First-principles data

Rb3La2CeTe6 (space group C2/m) | r2SCAN+rVV10 | electron mass (along a): 14 m_e | electron mass (along b): 14 m_e
BaAgBiS3 (space group P21/m, no. 11) | r2SCAN+rVV10 | electron mass (along b): 0.19 m_e | electron mass (at 4° from a): 0.60 m_e | electron mass (at 4° from the normal to the ab plane): 9.8 m_e
ZnMn2O4 (space group Fddd, no. 70) | r2SCAN+U | electron mass (along b): 0.80 m_e | electron mass (along a): 1.2 m_e | electron mass (along c): 3.2 m_e
Ba5Gd8Co4O21 (space group I4/m, no. 87) | r2SCAN+U | electron mass (in the ab plane): 3.3 m_e | electron mass (along c): 1.9 m_e
K3I2Br (space group Immm, no. 71) | r2SCAN+rVV10 | electron mass (along c): 0.35 m_e | electron mass (along b): 0.36 m_e | electron mass (along a): 0.37 m_e
NiMn2O4 (space group Fdd2) | r2SCAN+U | electron mass (along c): 0.93 m_e | electron mass (along a): 1.2 m_e | electron mass (along b): 5.1 m_e
Rb2KEuCl6 (space group R-3m, no. 166) | r2SCAN+rVV10 | electron mass (in the ab plane): 20 m_e | electron mass (along c): 16 m_e
C24H20Br2O6 (space group P-1) | r2SCAN+rVV10 | electron mass (at 3° from b): 2.0 m_e | electron mass (at 3° from the normal to the bc plane): 8.1 m_e | electron mass (at 5° from the normal to the ab plane): 23 m_e
C4H16Cl6N2Sn (space group Pnnm, no. 58) | r2SCAN+rVV10 | electron mass (along c): 0.70 m_e | electron mass (along b): 1.4 m_e | electron mass (along a): 2.5 m_e
CdGeN2 (space group I-42d) | r2SCAN | electron mass (in the ab plane): 0.16 m_e | electron mass (along c): 0.14 m_e
Ho2CrO6 (space group C2/c, no. 15) | r2SCAN | electron mass (along b): 3.5 m_e | electron mass (at 17° from c): 4.7 m_e | electron mass (at 17° from the normal to the bc plane): 25 m_e
C12H12ErNaO12 (space group C2221, no. 20) | r2SCAN+rVV10 | electron mass (along c): 1.9 m_e | electron mass (along a): 3.1 m_e
Li3Tc2O6 (space group C2/m, no. 12) | r2SCAN | electron mass (at 3° from a): 1.1 m_e | electron mass (along b): 2.5 m_e | electron mass (at 3° from the normal to the ab plane): 9.7 m_e
CuZnPdF6 (space group P-31c, no. 163) | r2SCAN | electron mass (in the ab plane): 6.9 m_e | electron mass (along c): 5.8 m_e
ordered PtBr0.5Cl0.5 (space group R3m, no. 160) | r2SCAN+rVV10 | electron mass (in the ab plane): 0.76 m_e | electron mass (along c): 0.92 m_e
Na3Sr2F7 (space group I4/mmm, no. 139) | r2SCAN | electron mass (in the ab plane): 0.65 m_e | electron mass (along c): 1.1 m_e
Ba2Bi2Si4O13 (space group C2/c) | r2SCAN | electron mass (at 13° from the normal to the bc plane): 1.9 m_e | electron mass (along b): 4.2 m_e | electron mass (at 13° from c): 4.3 m_e
MgSO4·5H2O (space group P-1) | r2SCAN+rVV10 | electron mass (at 9° from [110]): 0.51 m_e | electron mass (at 19° from [1−10]): 0.53 m_e | electron mass (at 20° from the normal to the ab plane): 0.54 m_e
SrAu2SiTe4 (space group I222, no. 23) | r2SCAN+rVV10 | electron mass (along b): 0.30 m_e | electron mass (along a): 0.37 m_e | electron mass (along c): 0.41 m_e
C4H26B14N4O26 (space group P-1, no. 2) | r2SCAN+rVV10 | electron mass (at 9° from [110]): 0.83 m_e | electron mass (at 7° from [1−10]): 1.0 m_e | electron mass (at 3° from the normal to the ab plane): 1.1 m_e
Ba2V3F10 (space group C2/m, no. 12) | r2SCAN+U | electron mass (along b): 0.52 m_e | electron mass (at 25° from the normal to the ab plane): 0.54 m_e | electron mass (at 6° from [10−1]): 0.59 m_e
Ba3Sc2AmO9 (space group P-3m1) | r2SCAN | electron mass (in the ab plane): 7.7 m_e | electron mass (along c): 12 m_e
InVO(PO4) (space group P-1, no. 2) | r2SCAN+U | electron mass (at 16° from a): 3.4 m_e | electron mass (at 9° from b): 10 m_e | electron mass (at 13° from the normal to the ab plane): 29 m_e
Ag2MnF6 (space group P-3, no. 147) | r2SCAN+U | electron mass (in the ab plane): 1.8 m_e | electron mass (along c): 1.9 m_e
GaSnAsO6 (space group P-31c) | r2SCAN | electron mass (in the ab plane): 0.24 m_e | electron mass (along c): 0.23 m_e
In2GaF5 (space group C2/c) | r2SCAN+rVV10 | electron mass (along b): 0.46 m_e | electron mass (at 3° from c): 0.60 m_e | electron mass (at 3° from the normal to the bc plane): 0.69 m_e
C11H13BrN2O2S2 (space group P-1, no. 2) | r2SCAN+rVV10 | electron mass (at 9° from b): 2.7 m_e | electron mass (at 22° from a): 2.9 m_e | electron mass (at 19° from the normal to the ab plane): 11 m_e
(H3O)2HfF6 (space group P-3m1, no. 164) | r2SCAN+rVV10 | electron mass (in the ab plane): 0.63 m_e | electron mass (along c): 0.66 m_e
Cs2Mn(SeO4)2·6H2O Tutton's salt | r2SCAN+U | electron mass (at 2° from [10−1]): 0.58 m_e | electron mass (at 24° from [101]): 0.60 m_e | electron mass (along b): 0.62 m_e
hexagonal RbNiF3 (space group P63/mmc, no. 194) | r2SCAN+U | electron mass (in the ab plane): 4.7 m_e | electron mass (along c): 15 m_e
Tl2PbTe2 (space group R-3m, no. 166) | r2SCAN+rVV10 | electron mass (in the ab plane): 0.25 m_e | electron mass (along c): 0.098 m_e
Ba2NdAlO5 (space group P21) | r2SCAN | electron mass (along b): 0.51 m_e | electron mass (at 2° from [101]): 0.54 m_e | electron mass (along [10−1]): 0.71 m_e